DFT results

Compound	Symmetry	Functional	Result
Be3Ni5	P4/mmm	r2SCAN	unit cell volume (Z = 1) 72.72 Å³
GeSc4Se7	P-3m1	rev-vdW-DF2	cell volume (Z = 1) 285.8 Å³
AlLaSn	P-6m2	SCAN	unit cell volume (Z = 1) 79.53 Å³; volume per atom 26.51 Å³
Zn3Sn3Sb5P	Cm	r2SCAN	volume of the unit cell (Z = 2) 715.6 Å³
CoRuSi	F-43m	vdW-DF-cx	volume of the conventional unit cell 164.0 Å³; number of formula units Z 4
AgLiMnTe2	Fdd2	r²SCANh	unit cell volume 1102 Å³; number of atoms in the cell 40; volume per atom 27.56 Å³
BrILu2O	C2/m	rev-vdW-DF2	volume of the conventional unit cell (Z = 4) 514.0 Å³
AgGe2Li3O6	P21	r2SCAN	conventional cell volume (24 atoms) 285.6 Å³
magnesium acetylide	P42/mnm	PBEsol	unit cell volume 75.42 Å³; number of formula units Z 2; volume per atom 12.57 Å³
GeHfO3	R3m	vdW-DF-cx	unit cell volume (hexagonal axes, 15 atoms) 210.4 Å³; volume per atom 14.03 Å³
AsGeRu2Sr	I4mm	SCAN+rVV10	unit-cell volume 188.1 Å³; number of atoms in the cell 10; volume per atom 18.81 Å³
O4SbTa	Cmc21	r2SCAN	cell volume (Z = 4) 331.9 Å³
GaSeSi	R-3m	r²SCAN+rVV10	unit cell volume (hexagonal axes) 416.9 Å³; number of formula units Z 6
Fe2Ni9Pb	P4/mmm	r2SCAN	volume of the conventional unit cell 140.6 Å³; number of atoms in the cell 12
marcasite iron disulfide	-	PBE	cell volume (Z = 2) 82.26 Å³; volume per atom 13.71 Å³
SeTe7Zn8	Pmm2	r2SCAN	conventional cell volume 444.3 Å³; number of formula units Z 1
wolframite-type scandium tantalate	-	LDA	volume of the conventional unit cell (Z = 2) 134.3 Å³
Ga2P4Zn	Pna21	r2SCAN	conventional cell volume (Z = 4) 562.8 Å³
AuGa4Pt3Sr2	P-4m2	MACE-MPA-0 (machine-learned potential)	unit cell volume 208.1 Å³; number of atoms in the cell 10; volume per atom 20.81 Å³
CaIn4La	Imm2	PET-OMat-S (machine-learned potential)	cell volume V (12 atoms) 338.9 Å³
BiAuTe2	R-3m	BLYP	volume of the unit cell (hexagonal axes) 532.0 Å³; number of atoms in the cell 12
fcc copper	-	r2SCAN	conventional cell volume 45.64 Å³; number of atoms in the cell 4; volume per atom 11.41 Å³
CuPd	R-3m	MS-B86bl	unit cell volume (hexagonal axes, Z = 3) 78.79 Å³
L12 Rh3Ta	-	TM	cell volume V (4 atoms) 57.70 Å³
In3P2As	P3m1	PET-OMAD-S (machine-learned potential)	cell volume 157.9 Å³; number of atoms in the cell 6
Pt5Ti4Zn	P4/mmm	SevenNet-l3i5 (machine-learned potential)	cell volume V (10 atoms) 155.4 Å³; volume per atom 15.54 Å³
Ag2CuGeSe4	I-4	r2SCAN	volume of the conventional unit cell (16 atoms) 383.8 Å³
La2Ru3Pt	R-3m	PBEsol	unit-cell volume (hexagonal axes) 333.6 Å³; number of formula units Z 3
BaIn4GeSi2	P4/mmm	PBEsol	unit cell volume 202.1 Å³; number of atoms in the cell 8; volume per atom 25.26 Å³
Hf2Nb3S12V3	P1	PBEsol	volume of the conventional unit cell (Z = 1) 387.1 Å³
Hf2Se3Te3W	P3m1	LDA	unit cell volume 216.9 Å³; number of formula units Z 1; volume per atom 24.09 Å³
CoNi	Imma	MEAM (force field)	unit cell volume (Z = 8) 176.2 Å³